At the MS0 level, Nb10MnRe [I4/mmm] shows a volume of the conventional unit cell (Z = 2) of 405.4 Å³.
According to HSE06, Ba3 La3 O9 Y1 [R3] has a unit cell volume (hexagonal axes, 48 atoms) of 911.5 Å³ and a volume per atom of 18.99 Å³.
According to rev-vdW-DF2, orthorhombic GeS [Pnma] has a volume of the conventional unit cell (8 atoms) of 167.3 Å³.
At the EAM (force field) level, Ag5 Au5 Pt2 [Pmmm] shows a unit cell volume (12 atoms) of 196.3 Å³.
According to PBE+D3(BJ), Mo1 Se4 Ta1 [P-6m2] has a volume of the unit cell of 123.2 Å³ and a number of formula units Z of 1.
According to MS2, Ag1 Al1 Sc4 Se8 [P-42m] has a unit cell volume of 402.3 Å³, a number of atoms in the cell of 14 and a volume per atom of 28.73 Å³.
According to PBEsol, Ag3CuPd2Sn2 [Amm2] has a cell volume (16 atoms) of 264.8 Å³ and a volume per atom of 16.55 Å³.
According to r2SCAN+rVV10, Ge1 S3 Sr1 [P21/c] has a cell volume V of 986.8 Å³ and a number of formula units Z of 8.
According to HSE06, Cd1 Na2 S4 Sn1 [C2] has a volume of the unit cell (16 atoms) of 434.9 Å³.
At the HSE06 level, Ag1 Cl6 Na2 Rh1 [R3] shows a unit cell volume (hexagonal axes, Z = 3) of 766.1 Å³ and a volume per atom of 25.54 Å³.
At the HSE06 level, YFeO3 [P63cm] shows a volume of the unit cell (Z = 6) of 372.9 Å³.
According to r2SCAN, Ca3Fe2O7 [Cmc21] has a volume of the unit cell of 541.4 Å³ and a number of atoms in the cell of 48.